We ran BEEF-vdW on Ti2CuAl2 [R3m] (+1% uniaxial strain along [0001]) and found that its near-Fermi-level density of states (DOS, window half-width ≈ 0.2 eV) is 0.842 states/eV per atom.